- Fm-3m Ir(100) on Pna21 CdP2(100): r²SCAN+rVV10 shortest distance across 2.36 Å, interface dipole 1.73 eV
- MnTiF6 (P-1): HSEsol magnetic moment 0.00 μB per atom
- Hf$_{3}$Zr$_{2}$S$_{6}$Se$_{4}$ (P3m1), neutral O interstitial defect ($\mathrm{O_{i}}$), supercell size: 45 atoms, reference: pure elements: MACE-MPA-0+D3(BJ) (machine-learned potential) formation energy -2.24 eV
- Rb$_{3}$Au$_{3}$Cl$_{8}$ (C2/c): r²SCAN+rVV10 distance to the next valence band 0.54 eV
- La$_{2}$VWN$_{4}$ (P4/mmm), 1/1 superlattice: HISS calculated band gap 0.00 eV
- Tm$_{4}$Ni$_{2}$C$_{5}$ (Pmm2): r²SCAN shear modulus 101 GPa, Young's modulus 248 GPa
- Cu$_{2}$WTe$_{4}$ (I$\bar{4}$2m): r²SCAN+rVV10 calculated band gap 0.77 eV
- BaCu$_{4}$O$_{5}$ (C2/m): r²SCAN formation energy -1.17 eV per atom
- stannite Cu2HgSnSe4 (I-42m): r²SCAN field gradient Vzz (Cu) -0.66 ×10²¹ V/m², field gradient's asymmetry (Cu) 0.00, quadrupole coupling size (Cu) 3.53 MHz, highest NQR line (Cu) 1.76 MHz, field gradient Vzz (Sn) -2.22 ×10²¹ V/m², field gradient's asymmetry (Sn) 0.00
- CsTl$_{2}$LaCl$_{6}$ (R3): r²SCAN+rVV10 formation energy -2.04 eV per atom
- Bi$_{16}$Te$_{3}$ (R$\bar{3}$m): r²SCAN+rVV10, with independent particles film's extinction coefficient k at 248 nm 1.75, film's refractive index n at 248 nm 0.84
- TaAgCu (P4/nmm): PET-OMat-S (machine-learned potential) lowest optical phonon at the zone centre (negative if imaginary) 48.10 cm⁻¹